Q: What does r²SCAN give for orthorhombic manganese selenite (space group Pnma, no. 62)?
A: The max. AM spin splitting is 0.04 eV, the average altermagnetic spin splitting is 0.009 eV and the stabilization energy of the best altermagnetic state over the best non-altermagnetic state is 4.5 meV per magnetic atom.